Calculated properties

[DFT-r2SCAN] CaBe2Ge2-type ThNi2P2: mean Bader basin volume (Th) = 19.7 Å³, mean Bader basin volume (Ni) = 11.6 Å³, mean Bader basin volume (P) = 16.3 Å³
[DFT-r2SCAN] V5Mn3 (P4/mmm, No. 123): mean Bader basin volume (V) = 11.5 Å³, mean Bader basin volume (Mn) = 14.4 Å³
[r2SCAN+rVV10] TlAgOsCl6 (C2, No. 5): mean Bader basin volume (Tl) = 31.4 Å³, mean Bader basin volume (Ag) = 21.2 Å³, mean Bader basin volume (Os) = 13.8 Å³, mean Bader basin volume (Cl) = 28.5 Å³
[DFT-r2SCAN] NASICON-type silver zirconium phosphate: mean Bader basin volume (Ag) = 22.7 Å³, mean Bader basin volume (Zr) = 10.0 Å³, mean Bader basin volume (P) = 2.8 Å³, mean Bader basin volume (O) = 16.7 Å³
[DFT-r2SCAN] MgMnCu4In2 (P4/mmm, No. 123): mean Bader basin volume (Mg) = 5.7 Å³, mean Bader basin volume (Mn) = 12.7 Å³, mean Bader basin volume (Cu) = 16.1 Å³, mean Bader basin volume (In) = 19.3 Å³
[DFT-r2SCAN] SrPdGa2Ge (Cmcm): mean Bader basin volume (Sr) = 18.5 Å³, mean Bader basin volume (Pd) = 23.0 Å³, mean Bader basin volume (Ga) = 17.8 Å³, mean Bader basin volume (Ge) = 23.8 Å³
[r2SCAN+rVV10] C21H12OS2 (P2/c, No. 13): mean Bader basin volume (C) = 10.6 Å³, mean Bader basin volume (H) = 6.7 Å³, mean Bader basin volume (O) = 16.6 Å³, mean Bader basin volume (S) = 22.8 Å³
[DFT-r2SCAN] LiEu2 (I4/mmm, No. 139): mean Bader basin volume (Li) = 5.0 Å³, mean Bader basin volume (Eu) = 48.1 Å³
[r2SCAN+rVV10] Ba2Ag4SnSb3 (P-4m2): mean Bader basin volume (Ba) = 27.6 Å³, mean Bader basin volume (Ag) = 22.7 Å³, mean Bader basin volume (Sn) = 27.6 Å³, mean Bader basin volume (Sb) = 31.0 Å³
[r2SCAN+rVV10] Ba7Bi3N2 (Cmmm, No. 65): mean Bader basin volume (Ba) = 29.1 Å³, mean Bader basin volume (Bi) = 57.1 Å³, mean Bader basin volume (N) = 18.9 Å³
[DFT-r2SCAN] Pd21Ge8 (I4_1/a, No. 88): mean Bader basin volume (Pd) = 15.9 Å³, mean Bader basin volume (Ge) = 12.6 Å³
[DFT-r2SCAN] Mg3Rh4Sn4 (Immm, No. 71): mean Bader basin volume (Mg) = 6.2 Å³, mean Bader basin volume (Rh) = 24.9 Å³, mean Bader basin volume (Sn) = 21.0 Å³
[r2SCAN+U] MoO(PO4) (P-1, No. 2): mean Bader basin volume (Mo) = 9.8 Å³, mean Bader basin volume (P) = 2.7 Å³, mean Bader basin volume (O) = 15.4 Å³
[r2SCAN+U] Sr2FeOsO6 (Fm-3m, No. 225): mean Bader basin volume (Sr) = 15.8 Å³, mean Bader basin volume (Fe) = 7.2 Å³, mean Bader basin volume (Os) = 10.2 Å³, mean Bader basin volume (O) = 12.2 Å³
[r2SCAN+rVV10] Au2P2Se6 (C2/m, No. 12): mean Bader basin volume (Au) = 21.8 Å³, mean Bader basin volume (P) = 15.0 Å³, mean Bader basin volume (Se) = 29.0 Å³
[DFT-r2SCAN] Cr2MnPt9 (P4/mmm, No. 123): mean Bader basin volume (Cr) = 9.4 Å³, mean Bader basin volume (Mn) = 9.6 Å³, mean Bader basin volume (Pt) = 16.7 Å³
[DFT-r2SCAN] V4SiC2As (P-6m2): mean Bader basin volume (V) = 8.7 Å³, mean Bader basin volume (Si) = 17.4 Å³, mean Bader basin volume (C) = 10.9 Å³, mean Bader basin volume (As) = 18.0 Å³
[DFT-r2SCAN] TiCoIrIn (F-43m, No. 216): mean Bader basin volume (Ti) = 9.6 Å³, mean Bader basin volume (Co) = 13.6 Å³, mean Bader basin volume (Ir) = 22.3 Å³, mean Bader basin volume (In) = 14.9 Å³
[DFT-r2SCAN] Dy5Ni2Sb (I4/mcm, No. 140): mean Bader basin volume (Dy) = 20.5 Å³, mean Bader basin volume (Ni) = 25.1 Å³, mean Bader basin volume (Sb) = 39.0 Å³
[DFT-r2SCAN] Sc3Rh5B2 (P4/mbm): mean Bader basin volume (Sc) = 10.0 Å³, mean Bader basin volume (Rh) = 18.6 Å³, mean Bader basin volume (B) = 7.6 Å³
[DFT-r2SCAN] Zr6OS (R-3): mean Bader basin volume (Zr) = 21.4 Å³, mean Bader basin volume (O) = 10.3 Å³, mean Bader basin volume (S) = 20.3 Å³
[DFT-r2SCAN] Y3Ag4Sn4 (Immm, No. 71): mean Bader basin volume (Y) = 17.6 Å³, mean Bader basin volume (Ag) = 21.8 Å³, mean Bader basin volume (Sn) = 28.8 Å³
[DFT-r2SCAN] La2ZnGa3 (Fmmm): mean Bader basin volume (La) = 24.4 Å³, mean Bader basin volume (Zn) = 21.4 Å³, mean Bader basin volume (Ga) = 24.5 Å³
[DFT-r2SCAN] Y4CuSe3 (Cmmm, No. 65): mean Bader basin volume (Y) = 16.4 Å³, mean Bader basin volume (Cu) = 30.7 Å³, mean Bader basin volume (Se) = 31.8 Å³
[DFT-r2SCAN] Mg2Ti3O8 (C2/m): mean Bader basin volume (Mg) = 5.2 Å³, mean Bader basin volume (Ti) = 6.7 Å³, mean Bader basin volume (O) = 13.8 Å³
[r2SCAN+U] MgSnVF6 (P-31c, No. 163): mean Bader basin volume (Mg) = 4.5 Å³, mean Bader basin volume (Sn) = 20.1 Å³, mean Bader basin volume (V) = 10.6 Å³, mean Bader basin volume (F) = 15.3 Å³
[r2SCAN+U] Rb2CuCoCl6 (C2/m): mean Bader basin volume (Rb) = 26.7 Å³, mean Bader basin volume (Cu) = 11.1 Å³, mean Bader basin volume (Co) = 10.7 Å³, mean Bader basin volume (Cl) = 28.0 Å³
[DFT-r2SCAN] Y5Mg4In (P4/mmm, No. 123): mean Bader basin volume (Y) = 22.5 Å³, mean Bader basin volume (Mg) = 30.6 Å³, mean Bader basin volume (In) = 39.0 Å³
[DFT-r2SCAN] Ni6Pt5Ge (Immm, No. 71): mean Bader basin volume (Ni) = 10.1 Å³, mean Bader basin volume (Pt) = 16.5 Å³, mean Bader basin volume (Ge) = 12.4 Å³
[DFT-r2SCAN] Fe2Pt6Au (C2/m, No. 12): mean Bader basin volume (Fe) = 9.8 Å³, mean Bader basin volume (Pt) = 16.5 Å³, mean Bader basin volume (Au) = 16.5 Å³
[DFT-r2SCAN] Sc2TiGaN (P4/mmm, No. 123): mean Bader basin volume (Sc) = 11.2 Å³, mean Bader basin volume (Ti) = 13.0 Å³, mean Bader basin volume (Ga) = 30.1 Å³, mean Bader basin volume (N) = 13.2 Å³
[DFT-r2SCAN] ScIrF6 (R-3): mean Bader basin volume (Sc) = 8.2 Å³, mean Bader basin volume (Ir) = 13.8 Å³, mean Bader basin volume (F) = 14.3 Å³